Mo3BaAs3 (space group P6_3/m, #176) | DFT (r2SCAN) | EFG V_zz (Ba): 1.46 ×10²¹ V/m² | Ba-site field-gradient asymmetry parameter: 0.00 | magnitude of the Ba quadrupole coupling constant: 8.34 MHz | Ba NQR frequency ν_NQR (highest line): 4.17 MHz | EFG V_zz (Mo): -9.32 ×10²¹ V/m² | Mo-site field-gradient asymmetry parameter: 0.54
CdAg2SiSe2S2 (space group Fmm2, #42) | DFT (r2SCAN) | EFG V_zz (Se): 24.3 ×10²¹ V/m² | Se-site field-gradient asymmetry parameter: 0.75 | EFG V_zz (S): 10.1 ×10²¹ V/m² | S-site field-gradient asymmetry parameter: 0.26 | magnitude of the S quadrupole coupling constant: 16.9 MHz | S NQR frequency ν_NQR (highest line): 8.56 MHz
Zn2TlNaBr6 (space group C2/c, #15) | r²SCAN+rVV10 | EFG V_zz (Na): -0.89 ×10²¹ V/m² | Na-site field-gradient asymmetry parameter: 0.01 | magnitude of the Na quadrupole coupling constant: 2.25 MHz | Na NQR frequency ν_NQR (highest line): 1.12 MHz | EFG V_zz (Tl): 7.25 ×10²¹ V/m² | Tl-site field-gradient asymmetry parameter: 0.61
Al2Ir2CoHf2Mg (space group P-4m2, #115) | DFT (r2SCAN) | EFG V_zz (Al): 0.07 ×10²¹ V/m² | magnitude of the Al quadrupole coupling constant: 0.232 MHz | Al NQR frequency ν_NQR (highest line): 0.069 MHz
MnRb6Se4 (space group P6_3mc, #186) | r²SCAN+rVV10 | EFG V_zz (Mn): 0.22 ×10²¹ V/m² | Mn-site field-gradient asymmetry parameter: 0.02 | magnitude of the Mn quadrupole coupling constant: 1.72 MHz | Mn NQR frequency ν_NQR (highest line): 0.515 MHz
CrPoBr (space group P3m1) | r²SCAN+rVV10 | EFG V_zz (Cr): 0.33 ×10²¹ V/m² | Cr-site field-gradient asymmetry parameter: 0.00 | magnitude of the Cr quadrupole coupling constant: 1.20 MHz | Cr NQR frequency ν_NQR (highest line): 0.600 MHz | EFG V_zz (Po): -27.7 ×10²¹ V/m² | Po-site field-gradient asymmetry parameter: 0.00
AuSbTe (space group P3m1, #156) | r²SCAN+rVV10 | EFG V_zz (Sb): 2.11 ×10²¹ V/m² | Sb-site field-gradient asymmetry parameter: 0.00 | magnitude of the Sb quadrupole coupling constant: 27.7 MHz | Sb NQR frequency ν_NQR (highest line): 8.31 MHz | EFG V_zz (Te): 8.07 ×10²¹ V/m² | Te-site field-gradient asymmetry parameter: 0.00
Ag5Au6Ga (space group Immm) | DFT (r2SCAN) | EFG V_zz (Ga): -1.37 ×10²¹ V/m² | Ga-site field-gradient asymmetry parameter: 0.20 | magnitude of the Ga quadrupole coupling constant: 5.68 MHz | Ga NQR frequency ν_NQR (highest line): 2.86 MHz
In2Co2La2C (space group C2/m, #12) | DFT (r2SCAN) | EFG V_zz (C): -3.26 ×10²¹ V/m² | C-site field-gradient asymmetry parameter: 0.13
Y3Sc2Al3 (space group Immm) | DFT (r2SCAN) | EFG V_zz (Sc): -1.58 ×10²¹ V/m² | Sc-site field-gradient asymmetry parameter: 0.84 | magnitude of the Sc quadrupole coupling constant: 8.41 MHz | Sc NQR frequency ν_NQR (highest line): 1.66 MHz
BaNi2S3 (space group Cmcm) | DFT (r2SCAN) | EFG V_zz (Ba): 6.62 ×10²¹ V/m² | Ba-site field-gradient asymmetry parameter: 0.21 | magnitude of the Ba quadrupole coupling constant: 37.8 MHz | Ba NQR frequency ν_NQR (highest line): 19.0 MHz | EFG V_zz (Ni): 4.22 ×10²¹ V/m² | Ni-site field-gradient asymmetry parameter: 0.13
GaNi6As (space group P4/mmm, #123) | DFT (r2SCAN) | EFG V_zz (Ga): 0.06 ×10²¹ V/m² | Ga-site field-gradient asymmetry parameter: 0.00 | magnitude of the Ga quadrupole coupling constant: 0.249 MHz | Ga NQR frequency ν_NQR (highest line): 0.125 MHz | EFG V_zz (As): -0.97 ×10²¹ V/m² | As-site field-gradient asymmetry parameter: 0.00
Li3Tc2O6 (space group C2/m) | DFT (r2SCAN) | EFG V_zz (Tc): -4.76 ×10²¹ V/m² | Tc-site field-gradient asymmetry parameter: 0.88 | magnitude of the Tc quadrupole coupling constant: 14.8 MHz | Tc NQR frequency ν_NQR (highest line): 2.31 MHz
GaInCu2S4 (space group I-4, #82) | DFT (r2SCAN) | EFG V_zz (In): -1.43 ×10²¹ V/m² | In-site field-gradient asymmetry parameter: 0.00 | magnitude of the In quadrupole coupling constant: 26.7 MHz | In NQR frequency ν_NQR (highest line): 4.46 MHz | EFG V_zz (Ga): 0.35 ×10²¹ V/m² | Ga-site field-gradient asymmetry parameter: 0.00
IrNi2Sr2 (space group C2/c, #15) | DFT (r2SCAN) | EFG V_zz (Sr): -4.80 ×10²¹ V/m² | Sr-site field-gradient asymmetry parameter: 0.66 | magnitude of the Sr quadrupole coupling constant: 35.4 MHz | Sr NQR frequency ν_NQR (highest line): 5.68 MHz | EFG V_zz (Ni): 3.32 ×10²¹ V/m² | Ni-site field-gradient asymmetry parameter: 0.72
LuPrO3 perovskite | DFT (r2SCAN) | EFG V_zz (Lu): 6.65 ×10²¹ V/m² | Lu-site field-gradient asymmetry parameter: 0.65 | magnitude of the Lu quadrupole coupling constant: 562 MHz | Lu NQR frequency ν_NQR (highest line): 115 MHz
Au4Mg2YCa (space group R-3m, #166) | DFT (r2SCAN) | EFG V_zz (Mg): -0.06 ×10²¹ V/m² | Mg-site field-gradient asymmetry parameter: 0.00 | magnitude of the Mg quadrupole coupling constant: 0.274 MHz | Mg NQR frequency ν_NQR (highest line): 0.082 MHz
AlMnFe2 (space group I4mm, #107) | DFT (r2SCAN) | EFG V_zz (Fe): -1.50 ×10²¹ V/m² | Fe-site field-gradient asymmetry parameter: 0.72 | EFG V_zz (Mn): -3.09 ×10²¹ V/m² | Mn-site field-gradient asymmetry parameter: 0.00 | magnitude of the Mn quadrupole coupling constant: 24.7 MHz | Mn NQR frequency ν_NQR (highest line): 7.40 MHz
Sc3MnN4 (space group Cmmm, #65) | DFT (r2SCAN) | EFG V_zz (Mn): 3.60 ×10²¹ V/m² | Mn-site field-gradient asymmetry parameter: 0.27 | magnitude of the Mn quadrupole coupling constant: 28.7 MHz | Mn NQR frequency ν_NQR (highest line): 8.48 MHz
SnNi2SrSb (space group P4/nmm, #129) | DFT (r2SCAN) | EFG V_zz (Sr): 1.52 ×10²¹ V/m² | Sr-site field-gradient asymmetry parameter: 0.00 | magnitude of the Sr quadrupole coupling constant: 11.2 MHz | Sr NQR frequency ν_NQR (highest line): 1.87 MHz | EFG V_zz (Sn): -13.1 ×10²¹ V/m² | Sn-site field-gradient asymmetry parameter: 0.00
Cu3BrCl3 (space group P6_3/m, #176) | r²SCAN+U+rVV10 | EFG V_zz (Cu): -0.89 ×10²¹ V/m² | Cu-site field-gradient asymmetry parameter: 0.38 | magnitude of the Cu quadrupole coupling constant: 4.71 MHz | Cu NQR frequency ν_NQR (highest line): 2.41 MHz | EFG V_zz (Br): -21.1 ×10²¹ V/m² | Br-site field-gradient asymmetry parameter: 0.00
FrRb4F5 (space group C2/m) | DFT (r2SCAN) | EFG V_zz (Fr): 9.96 ×10²¹ V/m² | Fr-site field-gradient asymmetry parameter: 0.60
Rb2VO8P2 (space group Pnma, #62) | r²SCAN+U | EFG V_zz (V): 8.13 ×10²¹ V/m² | V-site field-gradient asymmetry parameter: 0.02 | magnitude of the V quadrupole coupling constant: 10.2 MHz | V NQR frequency ν_NQR (highest line): 2.19 MHz | EFG V_zz (P): 5.89 ×10²¹ V/m² | P-site field-gradient asymmetry parameter: 0.74
IrRh2Mg (space group Imm2, #44) | DFT (r2SCAN) | EFG V_zz (Mg): 1.54 ×10²¹ V/m² | Mg-site field-gradient asymmetry parameter: 0.11 | magnitude of the Mg quadrupole coupling constant: 7.40 MHz | Mg NQR frequency ν_NQR (highest line): 2.22 MHz | EFG V_zz (Rh): 2.12 ×10²¹ V/m²